| formula | space group | system | functional | work function φ [eV] |
|---|---|---|---|---|
| HfCoAl2 intermetallic | Cmcm, #63 | (112) surface, spin polarization neglected | r²SCAN | 4.42 |